Au6Ag3Ti [P2_1/m] / r2SCAN meta-GGA / distance to the convex hull 38 meV atom⁻¹ / E_coh 3.54 eV per atom / total DOS at the Fermi energy 0.34 per eV per atom / unenhanced Sommerfeld coefficient γ 8.0 mJ/(mol K²) / density 14.88 g cm⁻³ / formation energy with SOC -0.168 eV per atom
GaInZn [C2/m] / r2SCAN meta-GGA / distance to the convex hull 62 meV atom⁻¹ / E_coh 2.18 eV per atom / total DOS at the Fermi energy 0.32 per eV per atom / unenhanced Sommerfeld coefficient γ 2.25 mJ/(mol K²) / density 6.96 g cm⁻³
SnInSrBa [Amm2] / r2SCAN meta-GGA / distance to the convex hull 33 meV atom⁻¹ / E_coh 3.08 eV per atom / total DOS at the Fermi energy 0.42 per eV per atom / unenhanced Sommerfeld coefficient γ 4.00 mJ/(mol K²) / density 4.96 g cm⁻³ / formation energy with SOC -0.714 eV per atom
FeMoNb6 [I4/mmm] / r2SCAN meta-GGA / distance to the convex hull 47 meV atom⁻¹ / E_coh 6.11 eV per atom / total DOS at the Fermi energy 0.75 per eV per atom / unenhanced Sommerfeld coefficient γ 14.16 mJ/(mol K²) / density 8.73 g cm⁻³
Ca2Cu4GeAs3 [P-4m2] / r2SCAN meta-GGA / distance to the convex hull 25 meV atom⁻¹ / E_coh 3.78 eV per atom / total DOS at the Fermi energy 0.29 per eV per atom / unenhanced Sommerfeld coefficient γ 6.8 mJ/(mol K²) / density 6.02 g cm⁻³
Al4Ga2Ca [P4_2/mnm] / r2SCAN meta-GGA / distance to the convex hull 53 meV atom⁻¹ / E_coh 3.40 eV per atom / total DOS at the Fermi energy 0.23 per eV per atom / unenhanced Sommerfeld coefficient γ 3.78 mJ/(mol K²) / density 3.64 g cm⁻³
Ca2Pd4SnSi3 [P-4m2] / r2SCAN meta-GGA / distance to the convex hull 60 meV atom⁻¹ / E_coh 4.51 eV per atom / total DOS at the Fermi energy 0.42 per eV per atom / unenhanced Sommerfeld coefficient γ 9.8 mJ/(mol K²) / density 6.34 g cm⁻³ / formation energy with SOC -0.728 eV per atom
V2SiC [P6_3/mmc] / r2SCAN meta-GGA / distance to the convex hull 41 meV atom⁻¹ / E_coh 5.99 eV per atom / total DOS at the Fermi energy 0.48 per eV per atom / unenhanced Sommerfeld coefficient γ 4.56 mJ/(mol K²) / density 5.27 g cm⁻³
PuURb2Se4 [P2/m] / r2SCAN+rVV10 / distance to the convex hull 0.0 meV atom⁻¹ / E_coh 4.50 eV per atom / total DOS at the Fermi energy 0.30 per eV per atom / unenhanced Sommerfeld coefficient γ 5.60 mJ/(mol K²) / density 6.31 g cm⁻³ / formation energy with SOC -1.708 eV per atom
Au2Mn4CN [P-3m1] / r2SCAN meta-GGA / distance to the convex hull 122 meV atom⁻¹ / E_coh 4.30 eV per atom / total DOS at the Fermi energy 0.33 per eV per atom / unenhanced Sommerfeld coefficient γ 6.16 mJ/(mol K²) / density 10.39 g cm⁻³ / formation energy with SOC -0.286 eV per atom
Re3Er2Si5 [P4/mnc] / r2SCAN meta-GGA (remark: 4f levels left out) / distance to the convex hull 0.0 meV atom⁻¹ / total DOS at the Fermi energy 0.36 per eV per atom / unenhanced Sommerfeld coefficient γ 8.6 mJ/(mol K²) / density 10.53 g cm⁻³ / formation energy with SOC -0.617 eV per atom
PdNF [P-1] / r2SCAN+rVV10 / distance to the convex hull 111 meV atom⁻¹ / E_coh 3.99 eV per atom / total DOS at the Fermi energy 0.29 per eV per atom / unenhanced Sommerfeld coefficient γ 2.04 mJ/(mol K²) / density 5.68 g cm⁻³
In3Ru2Y2 [C2/m] / r2SCAN meta-GGA / distance to the convex hull 35 meV atom⁻¹ / E_coh 4.44 eV per atom / total DOS at the Fermi energy 0.56 per eV per atom / unenhanced Sommerfeld coefficient γ 9.17 mJ/(mol K²) / density 7.97 g cm⁻³
MgLa2As2 [P4/mbm] / r2SCAN+rVV10 / distance to the convex hull 126 meV atom⁻¹ / E_coh 4.62 eV per atom / total DOS at the Fermi energy 0.12 per eV per atom / unenhanced Sommerfeld coefficient γ 1.45 mJ/(mol K²) / density 5.81 g cm⁻³
CrFe2Ge [F-43m] / r2SCAN meta-GGA / distance to the convex hull 69 meV atom⁻¹ / E_coh 4.16 eV per atom / total DOS at the Fermi energy 0.34 per eV per atom / unenhanced Sommerfeld coefficient γ 3.20 mJ/(mol K²) / density 7.84 g cm⁻³
YbNiIn4 [Cmcm] / r2SCAN meta-GGA / distance to the convex hull 4 meV atom⁻¹ / E_coh 3.11 eV per atom / total DOS at the Fermi energy 0.46 per eV per atom / unenhanced Sommerfeld coefficient γ 6.48 mJ/(mol K²) / density 8.73 g cm⁻³ / formation energy with SOC -0.399 eV per atom
Ti6C3N2 [C2/m] / r2SCAN meta-GGA / distance to the convex hull 0.0 meV atom⁻¹ / E_coh 6.88 eV per atom / total DOS at the Fermi energy 0.36 per eV per atom / unenhanced Sommerfeld coefficient γ 9.2 mJ/(mol K²) / density 4.92 g cm⁻³
BiIrY [P-62m] / r2SCAN meta-GGA / distance to the convex hull 112 meV atom⁻¹ / E_coh 5.21 eV per atom / total DOS at the Fermi energy 0.53 per eV per atom / unenhanced Sommerfeld coefficient γ 3.75 mJ/(mol K²) / density 12.11 g cm⁻³ / formation energy with SOC -0.641 eV per atom
FeTaHf [I4mm] / r2SCAN meta-GGA / distance to the convex hull 96 meV atom⁻¹ / E_coh 6.36 eV per atom / total DOS at the Fermi energy 0.75 per eV per atom / unenhanced Sommerfeld coefficient γ 5.31 mJ/(mol K²) / density 13.81 g cm⁻³ / formation energy with SOC -0.047 eV per atom
Ta3CaS6 [P6_3/mcm] / r2SCAN meta-GGA / distance to the convex hull 0.0 meV atom⁻¹ / E_coh 5.91 eV per atom / total DOS at the Fermi energy 0.34 per eV per atom / unenhanced Sommerfeld coefficient γ 7.9 mJ/(mol K²) / density 6.20 g cm⁻³ / formation energy with SOC -1.539 eV per atom
Al16Pt9Y2 [Immm] / r2SCAN meta-GGA / distance to the convex hull 12 meV atom⁻¹ / E_coh 5.39 eV per atom / total DOS at the Fermi energy 0.23 per eV per atom / unenhanced Sommerfeld coefficient γ 14.9 mJ/(mol K²) / density 8.79 g cm⁻³ / formation energy with SOC -1.049 eV per atom
BaCa4 [R-3m] / r2SCAN meta-GGA / distance to the convex hull 21 meV atom⁻¹ / total DOS at the Fermi energy 0.76 per eV per atom / unenhanced Sommerfeld coefficient γ 9.00 mJ/(mol K²) / density 2.10 g cm⁻³
AlInAu2Sr [I-4m2] / r2SCAN meta-GGA / distance to the convex hull 63 meV atom⁻¹ / E_coh 3.55 eV per atom / total DOS at the Fermi energy 0.50 per eV per atom / unenhanced Sommerfeld coefficient γ 5.90 mJ/(mol K²) / density 8.92 g cm⁻³ / formation energy with SOC -0.642 eV per atom
Sn6FeSc2 [Cmmm] / r2SCAN meta-GGA / distance to the convex hull 68 meV atom⁻¹ / E_coh 3.84 eV per atom / total DOS at the Fermi energy 0.35 per eV per atom / unenhanced Sommerfeld coefficient γ 7.47 mJ/(mol K²) / density 6.90 g cm⁻³ / formation energy with SOC -0.247 eV per atom